Fr2SnI6 (Fm-3m) by r²SCAN+rVV10 shifted to the HSE06 gap → direct contribution to the absorption coefficient at 589 nm 6.8 per μm, ideal solar cell efficiency η (thickness L = 0.5 μm, direct absorption) 18.4 %
zinc telluride (ZnTe) by optB88-vdW → calculated band-gap energy 1.09 eV [experiment: band gap 2.26 eV (298 K)]
LiSnVCl6 (P-31c) by HSE06 hybrid DFT → calculated direct gap E_g^dir 2.14 eV, calculated band gap with SOC 2.14 eV
Zr9W4B (P63/mmc, No. 194) by r2SCAN meta-GGA → minimum zirconium–boron bond distance d_min 2.57 Å, nearest-neighbour spacing d(W–W) 2.70 Å, minimum zirconium–tungsten bond distance d_min 2.92 Å